Computed values

NaLaS2 (sodium lanthanum sulfide) (R-3m)
functional: r²SCAN+rVV10
zz component of the Na electric-field-gradient tensor in its principal axis system: 0.07 ×10²¹ V/m²
quadrupole asymmetry parameter for sodium: 0.00
magnitude of e²qQ/h at the Na site: 0.175 MHz
highest-frequency Na NQR line: 0.088 MHz
zz component of the La electric-field-gradient tensor in its principal axis system: 4.79 ×10²¹ V/m²
quadrupole asymmetry parameter for lanthanum: 0.00

Sb2Po2S (R-3m)
functional: r²SCAN+rVV10
zz component of the Sb electric-field-gradient tensor in its principal axis system: -1.38 ×10²¹ V/m²
quadrupole asymmetry parameter for antimony: 0.00
magnitude of e²qQ/h at the Sb site: 18.2 MHz
highest-frequency Sb NQR line: 5.45 MHz
zz component of the Po electric-field-gradient tensor in its principal axis system: 7.33 ×10²¹ V/m²
quadrupole asymmetry parameter for polonium: 0.00

intermetallic ThCd2 (P6/mmm)
functional: r2SCAN
zz component of the Th electric-field-gradient tensor in its principal axis system: 23.9 ×10²¹ V/m²
quadrupole asymmetry parameter for thorium: 0.00
magnitude of e²qQ/h at the Th site: 1801 MHz
highest-frequency Th NQR line: 540 MHz
zz component of the Cd electric-field-gradient tensor in its principal axis system: 5.63 ×10²¹ V/m²
quadrupole asymmetry parameter for cadmium: 0.00

MgH4S2I2 (Cmm2)
functional: r²SCAN+rVV10
zz component of the Mg electric-field-gradient tensor in its principal axis system: -0.55 ×10²¹ V/m²
quadrupole asymmetry parameter for magnesium: 0.12
magnitude of e²qQ/h at the Mg site: 2.62 MHz
highest-frequency Mg NQR line: 0.785 MHz
zz component of the H electric-field-gradient tensor in its principal axis system: 1.98 ×10²¹ V/m²
quadrupole asymmetry parameter for hydrogen: 0.12

FePdAs (iron palladium arsenide) (P21/m)
functional: r2SCAN
zz component of the Fe electric-field-gradient tensor in its principal axis system: 2.34 ×10²¹ V/m²
quadrupole asymmetry parameter for iron: 0.39
zz component of the As electric-field-gradient tensor in its principal axis system: -4.50 ×10²¹ V/m²
quadrupole asymmetry parameter for arsenic: 0.25
magnitude of e²qQ/h at the As site: 33.8 MHz
highest-frequency As NQR line: 17.1 MHz

intermetallic ZnGa4Al5 (Pmmm)
functional: r2SCAN
zz component of the Zn electric-field-gradient tensor in its principal axis system: -1.21 ×10²¹ V/m²
quadrupole asymmetry parameter for zinc: 0.24
magnitude of e²qQ/h at the Zn site: 3.56 MHz
highest-frequency Zn NQR line: 1.06 MHz

FeV3O8 (iron vanadium oxide) (C2)
functional: r²SCAN+U
zz component of the Fe electric-field-gradient tensor in its principal axis system: 0.53 ×10²¹ V/m²
quadrupole asymmetry parameter for iron: 0.05

Y3SbS (Pnma)
functional: r²SCAN+rVV10
zz component of the Sb electric-field-gradient tensor in its principal axis system: -11.3 ×10²¹ V/m²
quadrupole asymmetry parameter for antimony: 0.74
magnitude of e²qQ/h at the Sb site: 148 MHz
highest-frequency Sb NQR line: 40.9 MHz
zz component of the S electric-field-gradient tensor in its principal axis system: 1.80 ×10²¹ V/m²
quadrupole asymmetry parameter for sulfur: 0.56

AgPt(PO4)2 (P-1)
functional: r2SCAN
zz component of the Ag electric-field-gradient tensor in its principal axis system: -11.6 ×10²¹ V/m²
quadrupole asymmetry parameter for silver: 0.27
zz component of the P electric-field-gradient tensor in its principal axis system: -2.41 ×10²¹ V/m²
quadrupole asymmetry parameter for phosphorus: 0.32

BaSmCuO5B (P4bm)
functional: r²SCAN+U
zz component of the Ba electric-field-gradient tensor in its principal axis system: 8.33 ×10²¹ V/m²
quadrupole asymmetry parameter for barium: 0.00
magnitude of e²qQ/h at the Ba site: 47.5 MHz
highest-frequency Ba NQR line: 23.8 MHz
zz component of the Cu electric-field-gradient tensor in its principal axis system: -9.33 ×10²¹ V/m²
quadrupole asymmetry parameter for copper: 0.12

intermetallic Sc4PtZnGa2 (R-3m)
functional: r2SCAN
zz component of the Zn electric-field-gradient tensor in its principal axis system: -0.72 ×10²¹ V/m²
quadrupole asymmetry parameter for zinc: 0.00
magnitude of e²qQ/h at the Zn site: 2.13 MHz
highest-frequency Zn NQR line: 0.639 MHz
zz component of the Ga electric-field-gradient tensor in its principal axis system: 0.13 ×10²¹ V/m²
quadrupole asymmetry parameter for gallium: 0.00

C15H16FeO2 (P21)
functional: r²SCAN+rVV10
zz component of the Fe electric-field-gradient tensor in its principal axis system: 12.0 ×10²¹ V/m²
quadrupole asymmetry parameter for iron: 0.04

CaTi4O8 (calcium titanium oxide) (P-1)
functional: r²SCAN+U
zz component of the Ca electric-field-gradient tensor in its principal axis system: -4.46 ×10²¹ V/m²
quadrupole asymmetry parameter for calcium: 0.08
magnitude of e²qQ/h at the Ca site: 4.40 MHz
highest-frequency Ca NQR line: 0.943 MHz

intermetallic Y2RhAu (P4/mmm)
functional: r2SCAN
zz component of the Y electric-field-gradient tensor in its principal axis system: -0.64 ×10²¹ V/m²
quadrupole asymmetry parameter for yttrium: 0.00
zz component of the Rh electric-field-gradient tensor in its principal axis system: 1.07 ×10²¹ V/m²
quadrupole asymmetry parameter for rhodium: 0.00

AgCdRhCl6 (silver cadmium rhodium chloride) (P-31c)
functional: r2SCAN
zz component of the Cl electric-field-gradient tensor in its principal axis system: 17.0 ×10²¹ V/m²
quadrupole asymmetry parameter for chlorine: 0.90
magnitude of e²qQ/h at the Cl site: 33.6 MHz
highest-frequency Cl NQR line: 18.9 MHz

Mo3PtCuN (molybdenum platinum copper nitride) (P213)
functional: r2SCAN
zz component of the Mo electric-field-gradient tensor in its principal axis system: 7.43 ×10²¹ V/m²
quadrupole asymmetry parameter for molybdenum: 0.76
magnitude of e²qQ/h at the Mo site: 3.95 MHz
highest-frequency Mo NQR line: 1.09 MHz
zz component of the Cu electric-field-gradient tensor in its principal axis system: 1.78 ×10²¹ V/m²
quadrupole asymmetry parameter for copper: 0.00

K3Rh2Cl9 (P63/mmc)
functional: r²SCAN+rVV10
zz component of the Rh electric-field-gradient tensor in its principal axis system: -0.79 ×10²¹ V/m²
quadrupole asymmetry parameter for rhodium: 0.00

HfZr2Fe2Pd2As4 (Pm)
functional: r2SCAN
zz component of the Hf electric-field-gradient tensor in its principal axis system: -11.7 ×10²¹ V/m²
quadrupole asymmetry parameter for hafnium: 0.96
magnitude of e²qQ/h at the Hf site: 951 MHz
highest-frequency Hf NQR line: 183 MHz

intermetallic TaCo (Pnma)
functional: r2SCAN
zz component of the Ta electric-field-gradient tensor in its principal axis system: -14.4 ×10²¹ V/m²
quadrupole asymmetry parameter for tantalum: 0.35
magnitude of e²qQ/h at the Ta site: 1101 MHz
highest-frequency Ta NQR line: 233 MHz
zz component of the Co electric-field-gradient tensor in its principal axis system: 5.56 ×10²¹ V/m²
quadrupole asymmetry parameter for cobalt: 0.41

intermetallic MnAu8Zn2 (C2/m)
functional: r2SCAN
zz component of the Mn electric-field-gradient tensor in its principal axis system: -1.62 ×10²¹ V/m²
quadrupole asymmetry parameter for manganese: 0.38
magnitude of e²qQ/h at the Mn site: 12.9 MHz
highest-frequency Mn NQR line: 3.77 MHz
zz component of the Zn electric-field-gradient tensor in its principal axis system: 1.98 ×10²¹ V/m²
quadrupole asymmetry parameter for zinc: 0.65

intermetallic CaMn2Al10 (Cmcm)
functional: r2SCAN
zz component of the Ca electric-field-gradient tensor in its principal axis system: 0.24 ×10²¹ V/m²
quadrupole asymmetry parameter for calcium: 0.01
magnitude of e²qQ/h at the Ca site: 0.233 MHz
highest-frequency Ca NQR line: 0.050 MHz
zz component of the Mn electric-field-gradient tensor in its principal axis system: 1.19 ×10²¹ V/m²
quadrupole asymmetry parameter for manganese: 0.79

Ta5Mn4P4 (tantalum manganese phosphide) (I4/m)
functional: r2SCAN
zz component of the Mn electric-field-gradient tensor in its principal axis system: 1.37 ×10²¹ V/m²
quadrupole asymmetry parameter for manganese: 0.44
magnitude of e²qQ/h at the Mn site: 10.9 MHz
highest-frequency Mn NQR line: 3.16 MHz
zz component of the P electric-field-gradient tensor in its principal axis system: 2.05 ×10²¹ V/m²
quadrupole asymmetry parameter for phosphorus: 0.43

Na3U2TaN6 (C2/m)
functional: r2SCAN
zz component of the Ta electric-field-gradient tensor in its principal axis system: 18.0 ×10²¹ V/m²
quadrupole asymmetry parameter for tantalum: 0.00
magnitude of e²qQ/h at the Ta site: 1378 MHz
highest-frequency Ta NQR line: 295 MHz

CsV2Br6 (cesium vanadium bromide) (C2/m)
functional: r²SCAN+U+rVV10
zz component of the Cs electric-field-gradient tensor in its principal axis system: -7.06 ×10²¹ V/m²
quadrupole asymmetry parameter for cesium: 0.04
magnitude of e²qQ/h at the Cs site: 0.586 MHz
highest-frequency Cs NQR line: 0.126 MHz
zz component of the V electric-field-gradient tensor in its principal axis system: 3.27 ×10²¹ V/m²
quadrupole asymmetry parameter for vanadium: 0.01

LaCuSe2 (lanthanum copper selenide) (P2/m)
functional: r²SCAN+rVV10
zz component of the Cu electric-field-gradient tensor in its principal axis system: 1.02 ×10²¹ V/m²
quadrupole asymmetry parameter for copper: 0.53
magnitude of e²qQ/h at the Cu site: 5.45 MHz
highest-frequency Cu NQR line: 2.85 MHz

intermetallic ScIr5 (Cmmm)
functional: r2SCAN
zz component of the Sc electric-field-gradient tensor in its principal axis system: 0.35 ×10²¹ V/m²
quadrupole asymmetry parameter for scandium: 0.47
magnitude of e²qQ/h at the Sc site: 1.89 MHz
highest-frequency Sc NQR line: 0.395 MHz

Rh5Sb (rhodium antimonide) (Cmmm)
functional: r2SCAN
zz component of the Sb electric-field-gradient tensor in its principal axis system: 2.53 ×10²¹ V/m²
quadrupole asymmetry parameter for antimony: 0.49
magnitude of e²qQ/h at the Sb site: 33.2 MHz
highest-frequency Sb NQR line: 9.55 MHz

Na2MgHf2Te6 (C2/m)
functional: r²SCAN+rVV10
zz component of the Na electric-field-gradient tensor in its principal axis system: 0.132 ×10²¹ V/m²
quadrupole asymmetry parameter for sodium: 0.68
magnitude of e²qQ/h at the Na site: 0.331 MHz
highest-frequency Na NQR line: 0.178 MHz
zz component of the Mg electric-field-gradient tensor in its principal axis system: -0.35 ×10²¹ V/m²
quadrupole asymmetry parameter for magnesium: 0.45

La3YSb3 (lanthanum yttrium antimonide) (C2)
functional: r²SCAN+rVV10
zz component of the Y electric-field-gradient tensor in its principal axis system: -1.27 ×10²¹ V/m²
quadrupole asymmetry parameter for yttrium: 0.58

Ca2GaSi (calcium gallium silicide) (P21/m)
functional: r2SCAN
zz component of the Ga electric-field-gradient tensor in its principal axis system: -1.84 ×10²¹ V/m²
quadrupole asymmetry parameter for gallium: 0.55
magnitude of e²qQ/h at the Ga site: 7.61 MHz
highest-frequency Ga NQR line: 4.00 MHz
zz component of the Si electric-field-gradient tensor in its principal axis system: 0.62 ×10²¹ V/m²
quadrupole asymmetry parameter for silicon: 0.34

intermetallic TaV6Mo2 (C2/m)
functional: r2SCAN
zz component of the Ta electric-field-gradient tensor in its principal axis system: -7.39 ×10²¹ V/m²
quadrupole asymmetry parameter for tantalum: 0.04
magnitude of e²qQ/h at the Ta site: 567 MHz
highest-frequency Ta NQR line: 121 MHz
zz component of the Mo electric-field-gradient tensor in its principal axis system: -2.31 ×10²¹ V/m²
quadrupole asymmetry parameter for molybdenum: 0.88

Eu3AlVS7 (europium aluminum vanadium sulfide) (P63)
functional: r2SCAN
zz component of the Al electric-field-gradient tensor in its principal axis system: -0.25 ×10²¹ V/m²
quadrupole asymmetry parameter for aluminum: 0.00
magnitude of e²qQ/h at the Al site: 0.893 MHz
highest-frequency Al NQR line: 0.268 MHz
zz component of the V electric-field-gradient tensor in its principal axis system: 1.61 ×10²¹ V/m²
quadrupole asymmetry parameter for vanadium: 0.00